formula	symmetry	theory	result
Ba2 La1 Nb1 O6	C2/m, no. 12	LC-ωPBE	unit cell volume (20 atoms) 319.6 Å³; volume per atom 15.98 Å³
Bi3 Sb2 Sc1 Te9	P3m1, no. 156	HSE06+D3	unit cell volume (Z = 1) 495.3 Å³
MgHfP2	R-3m	r²SCAN+SOC	unit cell volume (hexagonal axes, Z = 3) 224.6 Å³; volume per atom 18.72 Å³
Ti3Pd3GeSi2	P-62m	LDA	unit cell volume 130.0 Å³; number of atoms in the cell 9; volume per atom 14.45 Å³
Ge3 Mg4 Sr1	P4/mmm, no. 123	r2SCAN	unit cell volume (Z = 1) 180.7 Å³; volume per atom 22.59 Å³
LiCo2FeS4	C2	r²SCANh	unit cell volume (32 atoms) 615.0 Å³
La5 P4 S1	Immm, no. 71	PBEsol	unit cell volume (Z = 2) 525.7 Å³
alpha-GaPO4	P3121	PBE	unit cell volume (Z = 3) 244.7 Å³
Ag1 O4 V1 Zn1	I-4, no. 82	r2SCAN	unit cell volume (14 atoms) 213.4 Å³; volume per atom 15.24 Å³
Co1 Mo1 Ni2 Si4 W1	P1, no. 1	r²SCAN+rVV10	unit cell volume (9 atoms) 124.2 Å³
Os1 Si1 Zr1	P-62m, no. 189	SevenNet-l3i5 (machine-learned potential)	unit cell volume 145.5 Å³; number of formula units Z 3
Sn3Ge2Si3	Cm	PET-OMat-S (machine-learned potential)	unit cell volume 429.3 Å³; number of atoms in the cell 16
Br3 Cs2 I3 Nb2	Amm2, no. 38	LDA	unit cell volume 646.9 Å³; number of atoms in the cell 20; volume per atom 32.34 Å³
KHf2TaN4	P63mc	r2SCAN	unit cell volume 204.8 Å³; number of formula units Z 2
Ce2InO2	I4/mmm	SevenNet-0 (machine-learned potential)	unit cell volume 211.2 Å³; number of atoms in the cell 10
B2 Ni1 Pt1	Pmn2_1, no. 31	r2SCAN	unit cell volume 77.63 Å³; number of formula units Z 2
chromium dioxide (CrO2)	R3m, no. 160	r²SCAN+D3(BJ)	unit cell volume (hexagonal axes) 85.98 Å³; number of formula units Z 3
Nb5 Sn2 W1	P-4m2, no. 115	PET-OMAD-S (machine-learned potential)	unit cell volume (Z = 1) 142.9 Å³; volume per atom 17.86 Å³
Al1 As1 P1 Sb1	R3m, no. 160	PBEsol	unit cell volume (hexagonal axes) 618.5 Å³; number of atoms in the cell 24
B2 Co2 La1	I4/mmm, no. 139	CHGNet 0.3.0 (machine-learned potential)	unit cell volume (Z = 2) 129.7 Å³
rock salt zirconium nitride	-	LDA	unit cell volume (8 atoms) 93.07 Å³
Al1 Ga1 O3	R3m, no. 160	PET-OMat-S+D3(BJ) (machine-learned potential)	unit cell volume (hexagonal axes, Z = 3) 157.1 Å³; volume per atom 10.47 Å³
Al2 Au3 Ca1	P6/mmm, no. 191	HSE06	unit cell volume 117.5 Å³; number of atoms in the cell 6
rock salt hafnium carbide	-	r2SCAN	unit cell volume 100.4 Å³; number of formula units Z 4; volume per atom 12.55 Å³